Simulation summary

Formula & Symmetry & System & Functional & Remark & Result \\
\hline
tetragonal CoPt(101) on monoclinic La$_{2}$Si$_{2}$O$_{7}$(001) & - & - & r2SCAN+rVV10 & this method failed a lab check: work of separation & work of separation 1.19 J/m² \\
CaMgAuAl & Cmc2$_{1}$, no. 36 & - & DFT (r2SCAN) & - & absorption of a small sphere in water (400 to 700 nm) 18 μm²/μm³; absorption of a small sphere in water (700 to 1350 nm) 6.6 μm²/μm³ \\
PbMgSe$_{2}$ & Pmc2$_{1}$, no. 26 & - & DFT (r2SCAN) & - & onset of strong absorption (10 per μm) 2.788 eV; reflectance at 589 nm 23.43 %; refractive index at 589 nm 2.876; extinction coefficient at 589 nm 0.000; refractive index at 193 nm 1.509; extinction coefficient at 193 nm 1.518 \\
RbCuFe2Br8 & C2/m & - & hybrid DFT (HSE06) & - & calculated band gap 1.8 eV \\
Ba$_{3}$Au$_{4}$Zn$_{7}$ & C2/m, no. 12 & - & DFT (r2SCAN) & - & permittivity at 633 nm (ε1) -8.8; permittivity at 633 nm (ε2) 17 \\
In3Al2As2NP2 & Cm & - & PET-OMAD-S (machine-learned potential) & - & transverse speed of sound in a polycrystal 2.721 km/s; elastic Debye temperature 324.2 K \\
DyMn2Si2 & I4/mmm & (105) surface & DFT (r2SCAN) & - & work function 3.6 eV \\
Hf2Al3 & Fdd2 & - & DFT (r2SCAN) & - & states at the Fermi level 0.45 per eV per atom \\